* Na3NdB2O6 in P21/c: r2SCAN elastic tensor component C11 171 GPa, elastic tensor component C12 31.6 GPa, elastic tensor component C13 42.1 GPa, elastic tensor component C22 103 GPa, elastic tensor component C23 54.5 GPa, elastic tensor component C33 102 GPa
* TlAcO3 in P21/m: r2SCAN elastic tensor component C11 137 GPa, elastic tensor component C12 62.2 GPa, elastic tensor component C13 53.6 GPa, elastic tensor component C22 136 GPa, elastic tensor component C23 75.5 GPa, elastic tensor component C33 143 GPa
* AcRhH6 in R-3m: r2SCAN elastic tensor component C11 134 GPa, elastic tensor component C12 35.8 GPa, elastic tensor component C13 36.0 GPa, elastic tensor component C33 102 GPa, elastic tensor component C44 37.6 GPa, elastic tensor component C14 -5.2 GPa
* Cs3GeTe3 in C2/c: r2SCAN+rVV10 elastic tensor component C44 5.9 GPa, elastic tensor component C55 10.2 GPa, elastic tensor component C66 10.0 GPa, elastic tensor component C15 -2.0 GPa, elastic tensor component C25 1.7 GPa, elastic tensor component C35 -1.4 GPa
* SrCa7Mn5Ti3O23 in P1: r2SCAN+U elastic tensor component C44 88.6 GPa, elastic tensor component C55 70.1 GPa, elastic tensor component C66 113 GPa, elastic tensor component C14 -3.2 GPa, elastic tensor component C15 -0.7 GPa, elastic tensor component C16 -2.1 GPa
* VMg5O6 in C2/m: r2SCAN+U elastic tensor component C46 -7.2 GPa
* GaPtCa2 in P21/m: r2SCAN elastic tensor component C46 1.7 GPa
* C4H3O2N2I in P21: r2SCAN+rVV10 elastic tensor component C11 31.7 GPa, elastic tensor component C12 21.7 GPa, elastic tensor component C13 6.5 GPa, elastic tensor component C22 26.4 GPa, elastic tensor component C23 10.0 GPa, elastic tensor component C33 19.2 GPa
* Mg2LaSb2 in P-3m1: r2SCAN+rVV10 elastic tensor component C11 89.7 GPa, elastic tensor component C12 36.1 GPa, elastic tensor component C13 38.6 GPa, elastic tensor component C33 84.1 GPa, elastic tensor component C44 36.4 GPa, elastic tensor component C14 10.0 GPa
* Ca2Mg2As3 in C2/m: r2SCAN elastic tensor component C44 36.6 GPa, elastic tensor component C55 35.0 GPa, elastic tensor component C66 26.4 GPa, elastic tensor component C15 -7.4 GPa, elastic tensor component C25 1.1 GPa, elastic tensor component C35 -9.2 GPa
* BiIn5Ca6 in Cmmm: r2SCAN elastic tensor component C44 26.7 GPa, elastic tensor component C55 34.2 GPa, elastic tensor component C66 14.3 GPa
* AlCaLiN2 in P21/c: r2SCAN elastic tensor component C44 103 GPa, elastic tensor component C55 100 GPa, elastic tensor component C66 108 GPa, elastic tensor component C15 10.0 GPa, elastic tensor component C25 17.2 GPa, elastic tensor component C35 -12.3 GPa
* Rh4SiSb3 in Pm: r2SCAN elastic tensor component C11 238 GPa, elastic tensor component C12 148 GPa, elastic tensor component C13 110 GPa, elastic tensor component C22 220 GPa, elastic tensor component C23 113 GPa, elastic tensor component C33 200 GPa
* Ga3Ru4Cr in I4/mmm: r2SCAN elastic tensor component C11 370 GPa, elastic tensor component C12 122 GPa, elastic tensor component C13 169 GPa, elastic tensor component C33 331 GPa, elastic tensor component C44 126 GPa, elastic tensor component C66 86.4 GPa
* Mn5B6 in Cmmm: r2SCAN elastic tensor component C44 186 GPa, elastic tensor component C55 205 GPa, elastic tensor component C66 206 GPa
* Zn4Ag2Ba in I4/mmm: r2SCAN elastic tensor component C11 112 GPa, elastic tensor component C12 44.0 GPa, elastic tensor component C13 28.9 GPa, elastic tensor component C33 138 GPa, elastic tensor component C44 18.8 GPa, elastic tensor component C66 28.8 GPa